Calculated properties

Crystal; Space group; System; Theory; Remark; Result
As1 Pd5 Zn2; Pbam; -; r2SCAN meta-GGA; -; resistivity × MFP, worst axis 29.5 ×10⁻¹⁶ Ω m²
B2 O6 Pt1 Sr1; R-3; -; r2SCAN meta-GGA; -; "percent expansion of the a axis for 1% volume expansion 0.18; percent change in lattice parameter c per 1% change in volume 0.65"
Cd1 Cl1 I1; P2₁/m; +1.2% [001] uniaxial strain; DFT-LDA; doubtful: it relaxed to a cell whose proportions differ from the given one's by over 8%; volume per atom 27.6 Å^3/atom
Mn1 Se3 Zn2; Cc; -; HSE06 hybrid DFT; -; theoretical smallest direct gap 2.68 eV
Ag2CdGeTe2Se2; C2; -; r2SCAN+rVV10; -; "crystal density 5.92 g/cm³; E_hull (compound itself excluded from the hull) 34 meV/atom; cohesive energy of the solid 3.01 eV/atom"
Ni2 Np1 O8 Pd1; Cmmm; -; r2SCAN+U; -; "m(Ni) 1.50 μ_B; m(Pd) 0.17 μ_B; m(Np) 1.14 μ_B"
C₄H₁₂ORe; C2/c; -; r2SCAN+rVV10; -; "electric field gradient V_zz at Re 58.3 ×10²¹ V/m²; asymmetry parameter η of the Re EFG tensor 0.00; size of the Re NMR quadrupolar coupling C_Q 2735 MHz; maximum rhenium nuclear quadrupole resonance (NQR) frequency 821 MHz; electric field gradient V_zz at O 0.85 ×10²¹ V/m²; asymmetry parameter η of the O EFG tensor 0.04"
CdHgTe2; Pnma; (001) surface, 12.0 Å film; HSE12s; -; theoretical E_gap 1.50 eV
Ba3LaZr2Ti2N8; P4mm; -; r2SCAN+rVV10; -; "crystal density 5.99 g/cm³; E_hull (compound itself excluded from the hull) 71 meV/atom; cohesive energy of the solid 6.03 eV/atom; DOS at the Fermi level 0.24 per eV per atom"
Cl3 Cu1 Rb2; Pnma; -; r2SCAN+rVV10 and r2SCAN; -; "wavenumber of the most intense infrared band 123 cm-1; infrared intensity I_IR of the strongest IR-active phonon 123 km/mol; total IR intensity 448 km/mol; maximum polar-mode LO frequency ω_LO 236 cm-1"
Ba1 F1 Sc1 Si1; P4/nmm; -; DFT (PBEsol); doubtful; harmonic mean of the directional hole effective masses 0.970 m0
N3 Y1 Zn3; P6₃/mmc; electrons; HSE06 + SOC; -; "maximum PF/τ at 300 K 1.7 ×10¹⁰ W/(m K² s); maximum PF/τ at 600 K 5.0 ×10¹⁰ W/(m K² s); maximum PF/τ at 900 K 9.1 ×10¹⁰ W/(m K² s)"